Crystal & Space group & Case & experiment & Theory & Remark & Result \\
\hline
Rb2IrBr4F2 & I4/mmm & - & - & r2SCAN+rVV10 & - & E_above_hull 56 meV per atom; E_coh per atom 3.40 eV/atom; theoretical density 4.81 g/cm^3; formation energy with SOC -1.530 eV/atom \\
Y5Al intermetallic & Cmmm & - & - & DFT (r2SCAN) & - & mean Bader effective charge Q_B of Y 0.54 e; mean Bader effective charge Q_B of Al -2.26 e \\
Hf2RuRh & Pmma & - & - & DFT (r2SCAN) & - & R(450 nm) 38 %; R(550 nm) 42 %; R(633 nm) 46 %; R(650 nm) 46 % \\
thallium barium ruthenium oxide (TlBa2RuO6) & C2/m & - & - & DFT (r2SCAN) & - & E_above_hull 0.0 meV per atom; E_coh per atom 4.87 eV/atom; theoretical density 7.74 g/cm^3; formation energy with SOC -1.907 eV/atom \\
Ca2IrAgC & P4/mmm & - & - & DFT (r2SCAN) & - & number of electrons in occupied 5d states per Ir atom 7.9; occupied Ir 5d band center relative to the Fermi level -2.68 eV; number of electrons in occupied 4d states per Ag atom 9.9; occupied Ag 4d band center relative to the Fermi level -4.73 eV; number of electrons in occupied 2p states per C atom 3.6; occupied C 2p band center relative to the Fermi level -3.46 eV \\
film of ThP(100) on NiSi(001), coincidence cell 4 & - & - & - & r2SCAN+rVV10 & - & interface separation energy 1.99 J/m^2; shortest interatomic distance across the interface 2.34 Å; ΔΦ (ThP relative to NiSi) -1.72 eV \\
strontium europium iodide (SrEuI4) & P2/m & - & - & r2SCAN+rVV10 & - & magnitude of the Eu spin magnetic moment with spin-orbit coupling 6.91 μ_B; total spin moment M_spin with spin–orbit coupling (SOC) 6.98 μB per formula unit \\
Cd2MgSSe2 & Cmc21 & - & - & r2SCAN and r2SCAN+rVV10 & - & n_a 2.286; index of refraction for b-polarized light 2.286; refractive index for light polarized along the c axis 2.303 \\
Cu5Al & F-43m & - & - & DFT (r2SCAN) & - & density of states within about 0.2 eV of the Fermi energy 0.438 states/eV per atom; directionally averaged bare plasma frequency 7.823 eV; bulk resistivity × MFP, directional mean 7.375 10⁻¹⁶ Ω m² \\
NaLiSn2S4 & Fmm2 & - & - & DFT (r2SCAN) & - & EFG asymmetry (Sn) 0.42 \\
ordered Sb2Se1.5S1.5(001) & Pmc21 & outermost layer S, subsurface Sb, from the bulk band edges & - & hybrid DFT (HSE06) & - & VBM depth below vacuum 5.8 eV \\
AsBi4GaGe4O18 & Pm & - & - & hybrid DFT (HSE06) & - & calculated VBM–CBM gap 4.4 eV \\
BaC2Ca2F2O6 & Cmcm & hole carriers & - & r2SCAN + SOC & - & maximum PF/τ at room temperature 12 ×10¹⁰ W/(m K² s); maximum PF/τ at 600 K 19 ×10¹⁰ W/(m K² s); maximum PF/τ at 900 K 21 ×10¹⁰ W/(m K² s) \\
Y3Sc2Al3O12 & Ia-3d & - & band gap 6.0 eV (garnet, 298 K) & BEEF-vdW & - & calculated VBM–CBM gap 4.5 eV \\
ScFeZn intermetallic & Imma & - & - & DFT (r2SCAN) & - & ⟨V_Bader⟩(Sc) 11.9 Å3; ⟨V_Bader⟩(Fe) 17.6 Å3; ⟨V_Bader⟩(Zn) 17.6 Å3 \\
ZrFe4Al8 intermetallic & I4/mmm & - & - & DFT (r2SCAN) & - & site-projected magnetic moment of Zr -0.26 μ_B; site-projected magnetic moment of Fe 1.89 μ_B \\
Ca2LaBiO6 & C2/m & on the lattice of Ca2LaNbO6 & - & DFT (PBEsol) & without LO-TO splitting & top zone-centre optical mode 681 cm-1 \\
BaY2O4 & Fd-3m & - & - & DFT (r2SCAN) & - & average LO phonon energy 63 meV \\
Mn3O24P6Sb2V & R3 & - & - & r2SCAN+U & - & mean Bader effective charge Q_B of Mn 1.80 e; mean Bader effective charge Q_B of V 2.34 e; mean Bader effective charge Q_B of Sb 2.12 e; mean Bader effective charge Q_B of P 3.89 e; mean Bader effective charge Q_B of O -1.47 e \\
Fe2HfAl intermetallic & P4/mmm & - & - & DFT (r2SCAN) & - & DOS at E_F with SOC 0.75 per eV per atom; cohesion energy calculated with SO coupling 4.89 eV/atom \\
As2Ba4O & Cmce & - & - & r2SCAN+rVV10 & - & E_above_hull 0.0 meV per atom; E_coh per atom 4.36 eV/atom; theoretical density 5.21 g/cm^3 \\
barium gold germanide (BaAuGe) & P213 & - & - & DFT (r2SCAN) & - & shear modulus 20.3 GPa; elastic modulus 54.3 GPa; lateral contraction ratio ν 0.34; theoretical density 8.08 g/cm^3; bulk modulus (K) 56.5 GPa; universal anisotropy index A^U 0.46 \\
FeLaO6SnSr & Pc & - & - & r2SCAN+U & - & rms atomic displacement of strontium per Cartesian direction at 0 K 0.040 Å; rms atomic displacement of lanthanum per Cartesian direction at 0 K 0.034 Å; rms atomic displacement of iron per Cartesian direction at 0 K 0.038 Å; rms atomic displacement of tin per Cartesian direction at 0 K 0.029 Å; rms atomic displacement of oxygen per Cartesian direction at 0 K 0.058 Å \\
Cr4SbSe8 & R-3m & - & - & DFT (r2SCAN) & - & volume magnetization μ_0M 0.43 T; spin polarisation at the Fermi level 89 % \\